gamma titanium monoaluminide (pressure: 20 GPa) was studied in EAM (force field), where its lowest optical phonon frequency at Γ (imaginary shown as negative) equals 235.4 cm⁻¹.